Simulation summary

crystal & space group & method & spectral width of the transparent region above the lowest plasmon frequency [eV] & width of the hyperbolic energy window [eV] & chroma & L* & a* (CIE 1976 L*a*b*) & CIELAB yellow-blue coordinate b* \\
\hline
Cs2RbCl2 & R-3m & r²SCAN & 5.35 & 0.85 & 23 & 22 & -21 & 7 \\
PtBr2F & Immm & r²SCAN & 1.32 & 1.27 & 8 & 72 & 7 & 4 \\
Ta3N4 (tantalum nitride) & Pm-3m & r²SCAN & 0.00 & 0.00 & 45 & 57 & 38 & -23 \\
O3-sodium titanium disulfide & - & r²SCAN & 0.81 & 0.62 & 8 & 52 & -3 & -8 \\
MgHf3N4 (magnesium hafnium nitride) & Pm-3m & r²SCAN & 1.01 & 0.00 & 41 & 75 & -13 & 38 \\
Cu3Te2 (copper telluride) & P4mm & r²SCAN & 0.00 & 0.00 & 14 & 65 & -12 & -8 \\
BaMgBiAs & I4/mmm & r2SCAN+rVV10 & 0.00 & 1.47 & 8 & 54 & 1 & -8 \\
TlCu2S2 (thallium copper sulfide) & I4/mmm & r2SCAN+rVV10 & 0.57 & 0.15 & 12 & 63 & -9 & 8 \\
RaAc2Te3S3 & C2/m & r2SCAN+rVV10 & 0.43 & 2.22 & 57 & 80 & -7 & 57 \\
BaPbI (barium lead iodide) & P4/nmm & r²SCAN & 0.00 & 1.83 & 28 & 70 & 13 & 24 \\
thorium dichloride & P-3m1 & r²SCAN & 0.00 & 1.44 & 40 & 70 & 8 & 39 \\
TiOI & Pmmn & r²SCAN & 0.00 & 1.11 & 11 & 56 & 10 & 4 \\
Y5Se7 & C2/m & r²SCAN & 0.12 & 0.53 & 9 & 51 & -1 & -9 \\
Cs2Au & Cmcm & r²SCAN & 0.00 & 0.00 & 20 & 29 & 17 & 11 \\